Computed values

r²SCAN run on ordered Ba0.25Sr0.75TiO3 (I4mm), v_Sr^0, 4b position, fractional coordinates (0, 0.5, 0.5), strontium-rich conditions finished: defect formation energy = 9.4 eV
HSE run on barium copper iridium oxide BaCuIrO5 (P-1) finished: calculated band gap = 0.9 eV
r2SCAN+U run on potassium scandium chromium oxide K2ScCrO4 (P2/m) finished: electron density of states mass = 2.1 m_e, effective density of conduction states at 300 K = 7.4e+19 per cm³, distance to the next conduction band of its spin = 0.26 eV, hole mass = 6.5 m_e, hole density of states mass = 10 m_e, effective density of valence states at 300 K = 8.2e+20 per cm³
r2SCAN+rVV10 shifted to the HSE06 gap run on C20H13Cl2N3 (P-1) finished: refractive index at 589 nm (at 57° from b) = 1.65, refractive index at 589 nm (at 46° from b) = 1.97, refractive index at 589 nm (at 38° from c) = 2.14
r²SCAN run on AlBa2FO3 (P4/nmm) finished: elastic constant (C11) = 167 GPa, elastic constant (C12) = 109 GPa, elastic constant (C13) = 55.1 GPa, elastic constant (C33) = 131 GPa, elastic constant (C44) = 34.2 GPa, elastic constant (C66) = 111 GPa
r²SCAN run on intermetallic Mg5Tl2 (Ibam) finished: elastic constant (C11) = 74.2 GPa, elastic constant (C12) = 28.9 GPa, elastic constant (C13) = 31.7 GPa, elastic constant (C22) = 68.2 GPa, elastic constant (C23) = 31.2 GPa, elastic constant (C33) = 63.8 GPa
r2SCAN+rVV10 run on amorphous As41Ge29Te30 (remark: a learned potential made the glass; this method failed its lab check; its conductivities tend to be low) finished: Allen-Feldman thermal conductivity at 300 K = 0.159 W/(m K), thermal diffusivity at 300 K = 0.115 mm²/s
r2SCAN+rVV10 run on Rb2BrF (P4/nmm) finished: hole mass (in the ab plane) = 5.4 m_e, hole mass (along c) = 6.0 m_e
r²SCAN run on NiRu3Al4 (Pmmm) finished: highest phonon energy = 51 meV
r2SCAN with HSE06 band edges run on diiridium trisulfide (Ir2S3) (Pbcn), N_S, 4c position, (x, y, z) = (0, 0.55, 0.25), growth chemical potentials minimizing the defect's E_form finished: formation energy with Fermi level at valence band top (charge +1) = 2.96 eV, formation energy with Fermi level at valence band top (charge -1) = 3.81 eV
r2SCAN with HSE06 band edges run on strontium indium oxide Sr2In2O5 (C2/m), Sn_In finished: transition level above valence band (+1/0) = 3.01 eV, transition level below conduction band (+1/0) = 0.02 eV
HISS run on Ca2HfPbO6 (P21/c), (010) surface, 8.7 Å film finished: surface electron affinity = 3.9 eV